Zr6RhZn5 in Immm, No. 71 by DFT (r2SCAN) => R(450 nm) 50 %, R(550 nm) 55 %, R(633 nm) 55 %, R(650 nm) 55 %
CaPt2Al3 in C2/m, No. 12 by DFT (r2SCAN) => R(450 nm) 46 %, R(550 nm) 65 %, R(633 nm) 70 %, R(650 nm) 70 %
Y2Sb2O in C2/m, No. 12 by r²SCAN+rVV10 => R(450 nm) 38 %, R(550 nm) 37 %, R(633 nm) 35 %, R(650 nm) 36 %
PdPtBi in C2/m, No. 12 by DFT (r2SCAN) => R(450 nm) 54 %, R(550 nm) 62 %, R(633 nm) 65 %, R(650 nm) 65 %